DFT results

| Crystal | Space group | Functional | Debye temperature ΘD from the average sound velocity [K] |
|---|---|---|---|
| monoclinic CdSbTe2Cl | No. 12 | DFT-HSE06 | 149.5 |